DFT results

When antifluorite Li2Te (Fm-3m) (at 3 GPa) is calculated with GW (G0W0@PBE), the theoretical band gap is 3.47 eV. We ran r²SCAN, from the Fermi surface on Ti6NbMo (R-3m) and found that its mean plasma frequency is 3.62 eV. We ran r²SCAN+rVV10 on TmAgTe2 (P2/m) and found that its formation energy is -1.01 eV/atom. We ran r2SCAN on KMnZnAs2 (I-4m2) and found that its theoretical band gap is 0.00 eV.